DFT results

Crystal	Space group	Functional	Result
cubic Ni-Cu-Sn compound Ni2CuSn	No. 216	PBEsol	unit-cell volume 206.3 Å³; number of atoms in the cell 16
orthorhombic vanadium tungsten nitride VWN2	No. 25	LDA	unit-cell volume 36.49 Å³; number of atoms in the cell 4
orthorhombic rubidium tantalum selenide RbTaSe3	No. 36	r2SCAN+rVV10	unit-cell volume (Z = 4) 567.6 Å³
CuAl5	I4/mcm	HSEsol	unit-cell volume 386.2 Å³; number of formula units Z 4; volume per atom 16.09 Å³
B1 indium(III) nitride	-	LDA	unit-cell volume (8 atoms) 98.86 Å³
trigonal cesium manganese vanadium chloride CsMnVCl6	No. 149	r2SCAN	unit-cell volume (9 atoms) 278.8 Å³
Li2PbNBi	P4mm	vdW-DF-cx	unit-cell volume (Z = 1) 96.01 Å³
monoclinic rubidium thallium hydride Rb3TlH6	No. 14	r2SCAN	unit-cell volume (20 atoms) 399.8 Å³; volume per atom 19.99 Å³
CdInAlO4	R3m	SevenNet-l3i5 (machine-learned potential)	unit-cell volume (hexagonal axes, 21 atoms) 267.2 Å³; volume per atom 12.73 Å³
hexagonal K-Co-Hg compound KCo2Hg9	No. 191	MACE-MPA-0 (machine-learned potential)	unit-cell volume 300.8 Å³; number of atoms in the cell 12; volume per atom 25.07 Å³
trigonal hafnium titanium oxide Hf2TiO6	No. 164	SevenNet-0 (machine-learned potential)	unit-cell volume (9 atoms) 93.69 Å³; volume per atom 10.41 Å³
Ca2AuGa3	Cm	r2SCAN	unit-cell volume 253.4 Å³; number of atoms in the cell 12; volume per atom 21.12 Å³